Sc2HfS4 (space group Cmmm, #65) by HSE12s -> volume per atom 19 Å3/atom
TaNb3AsBi3 (space group Pmm2), +2.4% uniaxial strain along [010] by HISS -> volume per atom 21 Å3/atom
Mg2La3Sn (space group Cmmm, #65) by PBEsol -> volume per atom 29 Å3/atom
SrRuSn3 (space group I4mm) by PET-OMat-S (machine-learned potential) -> volume per atom 27 Å3/atom
D022 TiAl3 by LAK -> volume per atom 16 Å3/atom
VWGe2Si2 (space group C2/m, #12) by HISS -> volume per atom 13 Å3/atom
La3Ru2Pd (space group P4/mmm, #123) by r2SCAN -> volume per atom 23 Å3/atom
Hf3WCo2Ge3 (space group Amm2, #38) by HISS -> volume per atom 15 Å3/atom